| formula | symmetry | method | specific isochoric heat capacity c_v at T = 298 K [kJ/(kg K)] |
|---|---|---|---|
| CsHoZnSe₃ | Cmcm, no. 63 | r2SCAN+rVV10 | 0.241 |
| CoIn2SnO6 | R3 | r2SCAN+U | 0.389 |
| TlErSe₂ | R3̄m, no. 166 | r2SCAN+rVV10 | 0.184 |
| NaHoSe₂ | R3̄m, no. 166 | r2SCAN+rVV10 | 0.278 |
| CaLaMgAl₂Si₃O₁₂(OH) | P2₁/m, no. 11 | r2SCAN meta-GGA | 0.640 |
| In₂Se₂S | I4₁md, no. 109 | r2SCAN+rVV10 | 0.281 |
| CuMg₂(AsO₄)₂ | P1̄, no. 2 | r2SCAN meta-GGA | 0.593 |
| Rb4HgBi2 | R-3m | r2SCAN+rVV10 | 0.180 |
| FeIn₂Se₄ | I4̄2m, no. 121 | r2SCAN+rVV10 | 0.277 |
| BaSr₃Sb₂O | I4mm, no. 107 | r2SCAN+rVV10 | 0.254 |
| AlPO4·2H2O | P21/c | r2SCAN meta-GGA | 0.976 |
| MnSeO₄ | Pnma, no. 62 | r2SCAN+U | 0.561 |
| RbH₂Cl₃ | C2/c, no. 15 | r2SCAN meta-GGA | 0.580 |
| SrZnVF₆ | P312, no. 149 | r2SCAN+U | 0.615 |
| galenobismutite (PbBi₂S₄) | - | r2SCAN+rVV10 | 0.221 |
| Ba₂Sc₂O₅ | Pbam, no. 55 | r2SCAN meta-GGA | 0.419 |